| crystal | space group | case | functional | remark | result |
|---|---|---|---|---|---|
| rubidium copper trichloride | C2/c | - | r2SCAN+rVV10 | - | elastic constant (C44) 3.6 GPa; elastic constant (C55) 7.2 GPa; elastic constant (C66) 11.8 GPa; elastic constant (C15) -1.4 GPa; elastic constant (C25) 1.0 GPa; elastic constant (C35) 6.1 GPa |
| TiRuPtCu | Pmmm | - | r2SCAN meta-GGA | - | mean interband ε2 from 800 to 2500 nm 34 |
| CaMgAl | Pmmn | - | r2SCAN meta-GGA | - | field gradient Vzz (Ca) 0.14 ×10²¹ V/m²; field gradient's asymmetry (Ca) 0.91; quadrupole coupling size (Ca) 0.141 MHz; highest NQR line (Ca) 0.028 MHz; field gradient Vzz (Mg) 0.76 ×10²¹ V/m²; field gradient's asymmetry (Mg) 0.77 |
| Ir2 Ta1 V1 | I-4m2 | keeping the TaCoIr₂ lattice | PBEsol+SOC | - | density of states within about 0.2 eV of the Fermi level 0.871 states/eV per atom |
| CuIrGeS4 | Imma | - | r2SCAN meta-GGA | - | lowest optical phonon at the zone centre (negative if imaginary) 97.63 cm⁻¹; mean lattice thermal conductivity at 300 K 12.73 W/(m K); mean lattice thermal conductivity at 300 K with a single isotope of each element 12.90 W/(m K) |
| NbZn2Al | P4/mmm | - | PET-OMAD-S (machine-learned potential) | - | lowest optical phonon at the zone centre (negative if imaginary) 146.8 cm⁻¹ |
| ordered Ba₀.₅Ca₀.₅ScF₅ | I4/mmm | 300 K | r2SCAN meta-GGA | - | lattice thermal conductivity (a) 2.2 W/(m K); lattice thermal conductivity (b) 2.2 W/(m K); lattice thermal conductivity (c) 1.9 W/(m K) |
| Cu1 Fe1 O3 S1 Sr2 | P4/nmm | - | r2SCAN meta-GGA | - | field gradient Vzz (Cu) 0.108 ×10²¹ V/m²; field gradient's asymmetry (Cu) 0.00; quadrupole coupling size (Cu) 0.577 MHz; highest NQR line (Cu) 0.288 MHz; field gradient Vzz (Fe) 3.50 ×10²¹ V/m²; field gradient's asymmetry (Fe) 0.00 |
| As1 Cu1 Ge1 Te1 | R3m | - | r2SCAN meta-GGA | - | shear modulus 22 GPa; Young's modulus 59 GPa |
| Ca5 P8 | C2/m | point defect Si(P), 4i site, fractional coordinates 0.45, 0, 0.34, growth regime where this defect forms most readily | r2SCAN with HSE06 band edges | further charges may be stable | formation energy with Fermi level in mid gap -0.07 eV |
| Be8 Co1 Ti3 | R3m | - | r2SCAN meta-GGA | - | states at the Fermi level 0.063 per eV per atom |
| B1 Ge1 Li1 O4 | I-4 | point defect V(Li), at the chemical potential limit most favorable to the defect | r2SCAN with HSE06 band edges | further charges may be stable | formation energy with Fermi level at valence band top (charge +1) 2.48 eV; formation energy with Fermi level at valence band top (charge 0) 2.27 eV; formation energy with Fermi level at valence band top (charge -1) 4.17 eV |
| GaAsO3 | Cm | - | r2SCAN shifted to the HSE06 gap | - | refractive index at long wavelengths 1.92; electronic permittivity 3.69; refractive index at 589 nm 1.95; birefringence at long wavelengths 0.033; birefringence at 589 nm 0.038; Abbe number 40 |
| Ag1 As1 Ba1 | P-6m2 | - | r2SCAN+rVV10 | - | distance to the next valence band 0.00 eV |
| Mg1 Ni8 Sn4 Sr1 | I422 | - | r2SCAN meta-GGA | - | energy of formation -0.22 eV/atom |
| Mg1 P2 Rh2 | I4/mmm | - | r2SCAN meta-GGA | - | plasma frequency 2.47 eV; rms Fermi velocity 3.86 ×10⁵ m/s; resistivity times mean free path 33.6 ×10⁻¹⁶ Ω m²; lowest plasma frequency 2.18 eV; highest plasma frequency 2.97 eV; resistivity times mean free path along best axis 22.3 ×10⁻¹⁶ Ω m² |
| I-42d zinc tin phosphide (100)/Fd-3m germanium(100) interface, fit 2 | - | - | r2SCAN+rVV10 with dielectric-dependent hybrid r2SCAN band edges | this method missed its lab check | valence offset (film less substrate) -0.79 eV; conduction offset (film less substrate) 0.38 eV |
| Au5 Ti1 | Cmmm | at a pressure of 10 GPa | CHGNet 0.3.0 (machine-learned potential) | - | lowest optical phonon at the zone centre (negative if imaginary) 50.74 cm⁻¹ |
| ordered K₁.₅Na₀.₅SeO₃ | P-3m1 | - | r2SCAN meta-GGA | - | mean electron mass 1.30 m_e |
| Ge1 Pd1 Pt1 Si1 | Pm | uniaxially strained by -2% along [001] | SevenNet-l3i5 (machine-learned potential) | - | volume 16.0 Å³/atom |
| Nb2 Si4 Ta1 Ti1 | Pmm2 | - | PET-OMAD-S (machine-learned potential) | - | energy of formation -0.46 eV/atom |
| C2 Mg1 N2 Se2 | P2₁/c | at a pressure of 3 GPa | rVV10 | - | hole mass (harmonic mean over directions) 0.768 m_e |
| Cu7 Y3 Zn2 | R-3m | - | r2SCAN meta-GGA | - | mean Bader basin volume (Y) 15.7 Å³; mean Bader basin volume (Cu) 16.4 Å³; mean Bader basin volume (Zn) 15.0 Å³ |
| Ba1 H1 I3 O9 | P2₁/c | point defect Baᵢ, chemical potentials set by the host's decomposition products | r2SCAN with HSE06 band edges | further charges may be stable | formation energy with Fermi level at valence band top (charge +1) 3.11 eV; formation energy with Fermi level at valence band top (charge 0) 4.96 eV |
| Si1 Te2 Y3 | Immm | - | r2SCAN+rVV10 | - | field gradient Vzz (Si) 1.79 ×10²¹ V/m²; field gradient's asymmetry (Si) 0.36; field gradient Vzz (Te) -5.06 ×10²¹ V/m²; field gradient's asymmetry (Te) 0.52 |
| Mg2 Pt1 Sc1 | Cmcm | - | r2SCAN meta-GGA | - | unscreened plasma energy of free electrons 3.95 eV; least unscreened plasma energy over polarisations 3.28 eV; lowest plasmon 11.27 eV; plasmonic quality −ε1/ε2 at 633 nm 0.49; sunlight absorbed by an opaque piece 37 %; daylight through a 10 nm film 32 % |
| Cu2 Se2 Si1 Te2 Zn1 | C2 | - | DFT-LDA | doubtful: it includes the strain energy of another functional's geometry | energy of formation -0.22 eV/atom |
| Pm-3m TmMg(100) on top of R-3m silver indium oxide (01-12) | - | - | r2SCAN+rVV10 | - | shortest distance across 2.00 Å; interface dipole -1.01 eV |
| Au1 La2 Si3 Zn4 | P-4m2 | - | r2SCAN meta-GGA | - | reflectance (450 nm) 55 %; reflectance (550 nm) 54 %; reflectance (633 nm) 54 %; reflectance (650 nm) 54 % |
| Cr7 Zr6 | C2/m | - | r2SCAN meta-GGA | - | volume 18.2 Å³/atom |
| L12 ScRh₃ | - | - | r2SCAN meta-GGA | - | mean linear thermal expansion (1000 K) 10.6 ppm/K; mean linear thermal expansion (1300 K) 10.7 ppm/K |
| As2 Ba1 Ir1 Ni1 | I-4m2 | - | r2SCAN meta-GGA | - | mean Bader charge (Ba) 1.28 e; mean Bader charge (Ni) 0.19 e; mean Bader charge (Ir) -0.56 e; mean Bader charge (As) -0.46 e |